First-principles data

We ran DFT-r2SCAN on Sr3Al4Ge2 (P-62m, no. 189) and found that its interband ε2 (0.5 eV) is 34, its interband ε2 (0.75 eV) is 29, its interband ε2 (1 eV) is 29, its interband ε2 (1.25 eV) is 39, its interband ε2 (1.5 eV) is 29 and its interband ε2 (2 eV) is 23.

When Hf3Zn4Al2 (C2/m, no. 12) is calculated with DFT-r2SCAN, the interband ε2 (0.5 eV) is 23, the interband ε2 (0.75 eV) is 23, the interband ε2 (1 eV) is 25, the interband ε2 (1.25 eV) is 25, the interband ε2 (1.5 eV) is 21 and the interband ε2 (2 eV) is 18.

When Au2InSn3 (Ibam, no. 72) is calculated with DFT-r2SCAN, the interband ε2 (3 eV) is 12 and the interband ε2 (5 eV) is 3.0.

We ran DFT-r2SCAN on Ta (P-421m) and found that its interband ε2 (3 eV) is 17 and its interband ε2 (5 eV) is 11.

When BaLa4Au5 (P4/mmm, no. 123) is calculated with DFT-r2SCAN, the interband ε2 (3 eV) is 3.7 and the interband ε2 (5 eV) is 7.7.

When FeNi2Au (Pmmm, no. 47) is calculated with DFT-r2SCAN, the interband ε2 (3 eV) is 11 and the interband ε2 (5 eV) is 5.6.

When Zr3NiIr2ZnGa2 (Amm2, no. 38) is calculated with DFT-r2SCAN, the interband ε2 (3 eV) is 16 and the interband ε2 (5 eV) is 12.

We ran DFT-r2SCAN on NbPd6Au2 (P42/mnm, no. 136) and found that its interband ε2 (0.5 eV) is 52, its interband ε2 (0.75 eV) is 42, its interband ε2 (1 eV) is 44, its interband ε2 (1.25 eV) is 39, its interband ε2 (1.5 eV) is 37 and its interband ε2 (2 eV) is 33.

We ran DFT-r2SCAN on Ni8GaP2 (P-1) and found that its interband ε2 (3 eV) is 11 and its interband ε2 (5 eV) is 7.7.

When CaIrGe2 (Cmcm, no. 63) is calculated with DFT-r2SCAN, the interband ε2 (3 eV) is 9.8 and the interband ε2 (5 eV) is 8.0.

We ran DFT-r2SCAN on Ag7In4Ga (C2/m, no. 12) and found that its interband ε2 (3 eV) is 8.9 and its interband ε2 (5 eV) is 2.7.

We ran DFT-r2SCAN on SrAl (Cmcm, no. 63) and found that its interband ε2 (0.5 eV) is 23, its interband ε2 (0.75 eV) is 17, its interband ε2 (1 eV) is 19, its interband ε2 (1.25 eV) is 22, its interband ε2 (1.5 eV) is 15 and its interband ε2 (2 eV) is 11.

We ran DFT-r2SCAN on SrCo3Ge2 (P63/mmc, no. 194) and found that its interband ε2 (0.5 eV) is 63, its interband ε2 (0.75 eV) is 30, its interband ε2 (1 eV) is 37, its interband ε2 (1.25 eV) is 25, its interband ε2 (1.5 eV) is 21 and its interband ε2 (2 eV) is 12.

When Pd5AlSn (P4/mmm, no. 123) is calculated with DFT-r2SCAN, the interband ε2 (3 eV) is 10 and the interband ε2 (5 eV) is 5.5.

We ran DFT-r2SCAN on CaAgSi (Imm2, no. 44) and found that its interband ε2 (0.5 eV) is 17, its interband ε2 (0.75 eV) is 11, its interband ε2 (1 eV) is 6.1, its interband ε2 (1.25 eV) is 7.0, its interband ε2 (1.5 eV) is 9.5 and its interband ε2 (2 eV) is 13.

We ran r2SCAN+rVV10 on YTe (P63/mmc, no. 194) and found that its interband ε2 (3 eV) is 2.9 and its interband ε2 (5 eV) is 8.2.

When ZrPd5Pt2 (Pbam) is calculated with DFT-r2SCAN, the interband ε2 (3 eV) is 15 and the interband ε2 (5 eV) is 6.9.

We ran DFT-r2SCAN on Yb2O2Se (P-3m1) and found that its interband ε2 (0.5 eV) is 12, its interband ε2 (0.75 eV) is 3.1, its interband ε2 (1 eV) is 3.3, its interband ε2 (1.25 eV) is 2.3, its interband ε2 (1.5 eV) is 1.2 and its interband ε2 (2 eV) is 1.1.

We ran DFT-r2SCAN on CaGaAs (Pnma) and found that its interband ε2 (3 eV) is 17 and its interband ε2 (5 eV) is 9.1.

We ran DFT-r2SCAN on SrAu2Si2 (I4/mmm, no. 139) and found that its interband ε2 (3 eV) is 6.5 and its interband ε2 (5 eV) is 6.2.

We ran DFT-r2SCAN on NiAsP (Pmn21) and found that its interband ε2 (0.5 eV) is 14, its interband ε2 (0.75 eV) is 12, its interband ε2 (1 eV) is 13, its interband ε2 (1.25 eV) is 23, its interband ε2 (1.5 eV) is 24 and its interband ε2 (2 eV) is 31.

When CaMgTl2 (Fm-3m, no. 225) is calculated with DFT-r2SCAN, the interband ε2 (3 eV) is 7.6 and the interband ε2 (5 eV) is 2.9.

We ran DFT-r2SCAN on MnNi5 (P-62m) and found that its interband ε2 (3 eV) is 15 and its interband ε2 (5 eV) is 7.7.

When Ca2CrH6 (Fm-3m, no. 225) is calculated with DFT-r2SCAN, the interband ε2 (3 eV) is 1.3 and the interband ε2 (5 eV) is 2.7.